{"compound": "intermetallic Co3Ga2Al2", "space_group": "R-3m", "method": "PET-OMat-S (machine-learned potential)", "unit-cell volume (hexagonal axes) [Å³]": 274.8, "number of atoms in the cell": 21, "volume per atom [Å³]": 13.09}
{"compound": "NaBTiO4", "space_group": "I-4", "method": "HISS", "unit-cell volume (14 atoms) [Å³]": 175.5}
{"compound": "perovskite cesium calcium hydride", "space_group": "Pm-3m", "method": "SevenNet-0 (machine-learned potential)", "unit-cell volume (Z = 1) [Å³]": 98.92, "volume per atom [Å³]": 19.78}
{"compound": "LiFeS2 (lithium iron sulfide)", "space_group": "I41/amd", "method": "GGA-PBEsol", "unit-cell volume [Å³]": 228.3, "number of atoms in the cell": 16, "volume per atom [Å³]": 14.27}
{"compound": "AlRbSiTe4", "space_group": "C2/c", "method": "r²SCAN+rVV10", "unit-cell volume (56 atoms) [Å³]": 2264}
{"compound": "intermetallic ErNi5Sn", "space_group": "Pnma", "method": "GGA-PBE", "unit-cell volume [Å³]": 395.4, "number of atoms in the cell": 28}
{"compound": "intermetallic Ti2FeCo2", "space_group": "Immm", "method": "GGA-PBEsol", "unit-cell volume [Å³]": 127.4, "number of formula units Z": 2}
{"compound": "In3Al2AsSb4", "space_group": "R3m", "method": "r²SCAN+rVV10", "unit-cell volume (hexagonal axes) [Å³]": 931.3, "number of formula units Z": 3}
{"compound": "FeNiO3 (iron nickel oxide)", "space_group": "R-3", "method": "PET-OMat-S (machine-learned potential)", "unit-cell volume (hexagonal axes) [Å³]": 304.6, "number of formula units Z": 6}
{"compound": "C40H28O2P2", "space_group": "P-1", "method": "r²SCAN+rVV10", "unit-cell volume [Å³]": 721.4, "number of formula units Z": 1}
{"compound": "CCl3F3Ge", "space_group": "C2/m", "method": "SevenNet-l3i5+D3(BJ) (machine-learned potential)", "unit-cell volume [Å³]": 705.5, "number of formula units Z": 4, "volume per atom [Å³]": 22.05}
{"compound": "ordered In0.25Ga0.75P0.75Sb0.25", "space_group": "R3m", "method": "SevenNet-0 (machine-learned potential)", "unit-cell volume (hexagonal axes) [Å³]": 579.7, "number of atoms in the cell": 24}